* Bi1 Hf1 Ni1 (#216): r²SCAN volume of the unit cell (Z = 4) 240.0 Å³
* Bi2Ge2O7 (Fd-3m): TM volume of the unit cell (88 atoms) 1063 Å³, volume per atom 12.08 Å³